Compound & Symmetry & Case & Theory & Result \\
\hline
CaLaAsTe & R3m & - & r²SCAN and r²SCAN+rVV10 & ordinary refractive index 2.974; index of refraction for c-polarized light 2.850 \\
ordered Ga0.6Al0.4P0.4Sb0.6 & R3m & - & r²SCAN+D4 & theoretical band gap Eg 0.6 eV \\
K2LaPaS4 & P2/m & - & r²SCAN+rVV10 & enthalpy of formation -1.9 eV atom⁻¹ \\
Sr2Sn(OH)8 & P21/c & (010) surface, ending in H over O & DFT-r2SCAN & γ_surf 0.4 J/m^2 \\